Simulation summary

formula & space group & method & result \\
\hline
In4 Mo1 & Im-3m, #229 & r²SCAN & unit-cell volume (Z = 2) 257.0 Å³ \\
Sc4AsS3 & I4/mmm & GGA-PBEsol & unit-cell volume 284.3 Å³; number of atoms in the cell 16 \\
Ba3CrN3 & P63/m & GGA-PBEsol & unit-cell volume 313.0 Å³; number of formula units Z 2; volume per atom 22.35 Å³ \\
ordered W0.5Mo0.5Se2 & P-6m2, #187 & r2SCAN+rVV10 & unit-cell volume 124.0 Å³; number of atoms in the cell 6; volume per atom 20.66 Å³ \\
Pt3 Rb2 S4 & Fmmm, #69 & r2SCAN+rVV10 & unit-cell volume (Z = 4) 878.8 Å³ \\
In2 S5 Se1 Y2 & Cm, #8 & r2SCAN+D3(BJ)-ATM & unit-cell volume 520.5 Å³; number of formula units Z 2 \\
Li3NdSe3 & R-3 & r²SCAN & unit-cell volume (hexagonal axes) 980.7 Å³; number of formula units Z 6; volume per atom 23.35 Å³ \\
Co1 Fe1 Ni1 Pt1 & Pmmm, #47 & EAM (force field) & unit-cell volume 46.91 Å³; number of atoms in the cell 4 \\